When orthorhombic Mg₃Pd₂In₉ (Immm) is calculated with DFT-r2SCAN, the energy above the convex hull is 101 meV/atom, the crystal binding energy relative to isolated atoms is 2.68 eV per atom, the electronic DOS g(EF) is 0.32 per eV per atom, the bare linear specific-heat coefficient γb is 10.4 mJ/(mol K²) and the theoretical density is 6.87 g cm⁻³.

We ran DFT-r2SCAN on tetragonal Hf₃Fe₂Cu (P4/mmm) and found that its energy above the convex hull is 73 meV/atom, its crystal binding energy relative to isolated atoms is 5.52 eV per atom, its electronic DOS g(EF) is 0.68 per eV per atom, its bare linear specific-heat coefficient γb is 9.54 mJ/(mol K²), its theoretical density is 12.24 g cm⁻³ and its formation energy with SOC is -0.143 eV per atom.

We ran DFT-r2SCAN on tetragonal Ca₇Pd₄Sn₁₃ (P4/m) and found that its energy above the convex hull is 20 meV/atom, its crystal binding energy relative to isolated atoms is 3.69 eV per atom, its electronic DOS g(EF) is 0.39 per eV per atom, its bare linear specific-heat coefficient γb is 22.1 mJ/(mol K²), its theoretical density is 6.12 g cm⁻³ and its formation energy with SOC is -0.635 eV per atom.

When La3Bi2S (P-3m1) is calculated with r2SCAN+rVV10, the energy above the convex hull is 55 meV/atom, the crystal binding energy relative to isolated atoms is 5.11 eV per atom, the electronic DOS g(EF) is 0.38 per eV per atom, the bare linear specific-heat coefficient γb is 5.34 mJ/(mol K²), the theoretical density is 7.41 g cm⁻³ and the formation energy with SOC is -1.629 eV per atom.